C2H16N2Na4O16P4Zn [P-1] was studied in r2SCAN+rVV10, where its electron effective mass equals 0.61 m₀.
Within DFT (r2SCAN), ZnGa2O4 [Imma] is found to have a ratio of bulk modulus to shear modulus of 2.34, a vl of 7.20 km/s, a shear-wave speed cs of 3.76 km/s, an average speed of sound of 4.20 km/s, a Debye temperature TD of 576 K and a theoretical minimum κL of 1.7 W/m-K.
Within DFT (PBEsol), CrAsSe [P2_13] (remark: without LO-TO splitting) is found to have an ω_max(Γ) of 273 cm-1.
Rb2TiCl4Br2 [I4/mmm] was studied in PET-OMat-S+D3(BJ) (machine-learned potential), where its bulk modulus K equals 15 GPa.